compound & method & valence band offset (ZrSe2 relative to AgGaS2) [eV] & conduction band offset (ZrSe2 relative to AgGaS2) [eV] \\
\hline
P-3m1 ZrSe2(0001) on I-42d AgGaS2(110) & r2SCAN+rVV10 with HSE06 band edges & 0.701 & -0.724 \\